Computed values

## beta-trigermanium tetranitride [P6_3/m]
PET-OMAD-S (machine-learned potential) results
volume of the unit cell (Z = 2): 173.1 Å³

## cubic LiSrBi [F-43m]
HSE06 results
unit cell volume: 424.9 Å³
number of formula units Z: 4

## tetragonal BaCu2O2 [I4_1/amd]
SevenNet-l3i5 (machine-learned potential) results
unit cell volume: 340.5 Å³
number of formula units Z: 4
volume per atom: 17.02 Å³

## Cd4ZnHgSe6 [Cm]
HISS+SOC results
volume of the conventional unit cell (24 atoms): 658.5 Å³